Calculated properties

Compound; Space group; Case; Method; Result
magnesium zinc sulfide (Mg2ZnS3); P-3m1; on the lattice of Mg2ZnSe3; DFT-HSE06; calculated direct gap E_g,dir 2.902 eV
sodium calcium molybdenum oxide (Na2CaMoO4); Pmn2_1; -; DFT-r2SCAN; net magnetic moment μ 0.00 μ_B/atom
C9H13EuN4O9; P-1; -; r²SCAN+rVV10; "number of 2p electrons per oxygen atom in filled states 4.8; band center ε_2p − E_F of occupied O states -3.87 eV; number of 2p electrons per nitrogen atom in filled states 3.3; band center ε_2p − E_F of occupied N states -4.05 eV; number of 1s electrons per hydrogen atom in filled states 0.4; band center ε_1s − E_F of occupied H states -6.77 eV"
strontium calcium bismuth nitride (Sr2CaBiN); P4/mmm; -; r²SCAN+rVV10; "bulk/shear modulus ratio 1.19; longitudinal sound velocity 4.51 km/s; transverse elastic wave velocity v_t 2.84 km/s; v_m 3.13 km/s; Debye temperature 313 K; κ_L,min 0.64 W/m-K"